Q: What does DFT (r2SCAN) give for a (0001)-oriented surface of Hf-Al compound Hf6Al7 in R-3m (remark: on the Hf side of (0001), next to Hf)?
A: The barrier to splitting adsorbed H2 in r2SCAN is 0.18 eV, the energy of H2's fragments side by side in r2SCAN is -0.71 eV and the transition-state energy for splitting H2 in r2SCAN is -0.23 eV.